{"compound": "cubic ordered Al0.75Ga0.25P", "space_group": "P-43m", "method": "GGA-PBEsol", "volume [Å³ per atom]": 20.4}